{"compound": "B11 ZrAg", "space_group": "P4/nmm", "method": "r2SCAN", "unit-cell volume [Å³]": 80.00, "number of atoms in the cell": 4}
{"compound": "Bi2Se3", "space_group": "C2/m", "method": "PBE+D3(BJ)", "volume of the conventional unit cell [Å³]": 282.3, "number of atoms in the cell": 10}